Crystal  Space group  Functional  Remark  Threshold energy for direct absorption of 1 per micrometer [eV]  Theoretical absorption edge offset above E_g [eV]  Threshold energy for direct absorption of 10 per micrometer [eV]  α_direct at λ = 589 nm [per μm]  Ideal solar cell efficiency η (thickness L = 0.5 μm, direct absorption) [%]
Ba2Gd2Si4O13  C2/c  r2SCAN shifted to the HSE06 gap  -  6.74  0.09  8.12  0.00  0.0
C34H42Cl2N2  P-1  r2SCAN+rVV10 shifted to the HSE06 gap  -  4.75  0.05  4.89  0.00  0.0
cesium sodium neptunium fluoride CsNa2NpF6  R3  r2SCAN shifted to the HSE06 gap  -  3.52  0.24  5.30  0.00  0.9
KH2PO4  P21/c  r2SCAN shifted to the HSE06 gap  -  8.16  0.85  9.14  0.00  0.0
BaAuF4  I4/mcm  r2SCAN shifted to the HSE06 gap  -  3.07  0.09  3.07  0.00  0.8
In2Mo3O12  Pbcn  r2SCAN shifted to the HSE06 gap  -  5.58  0.08  5.72  0.00  0.0
rubidium potassium lead bromide Rb3K3PbBr8  R-3m  r2SCAN shifted to the HSE06 gap+SOC  -  4.20  0.12  4.20  0.00  0.0
Rb7DyFe6O2(PO4)8  P-1  r2SCAN+U shifted to the HSE06 gap  4f levels left out  3.89  0.16  3.95  0.00  0.2